First-principles data

Compound	Space group	Functional	Remark	Result
Co2Na7O6	C2/c, monoclinic	r²SCAN0	-	total spin moment per formula unit 1.00 μB
Cl4CsMn	P4/mmm, tetragonal	r²SCAN+U	-	magnetic moment per formula unit 4.00 μB
Br6CrRu	R3, rhombohedral	r²SCAN+U+rVV10	-	total magnetic moment per formula unit 0.00 μB
AsCr2P	P-6m2, hexagonal	PBEsol	another spin order may be lower	magnetic moment 4.26 μB per formula unit
LiNiO4Sn	Imma, orthorhombic	r²SCAN	-	total spin moment 1.00 μB/formula unit
B2Co5	C2/c, monoclinic	HSE06	another spin order may be lower	net moment per formula unit 8.72 μB
MnPtSe4	C2/m, monoclinic	LDA	not the ground state	total magnetic moment 2.78 μB per formula unit
C2NbTa2	C2/c, monoclinic	r²SCAN	-	M_tot per f.u. 0.00 μ_B
SrNi	R-3m	r²SCAN+rVV10	-	total spin moment per formula unit 0.00 μB
BiBr6Cs2Li	Fm-3m, cubic	r²SCAN+rVV10	-	total spin moment 0.00 μB/formula unit
In4As2Se3	P1	r²SCAN	-	magnetic moment 0.00 μB/formula unit
B3CuMo2	P-6m2, hexagonal	r²SCAN	-	net magnetic moment 0.00 μB per formula unit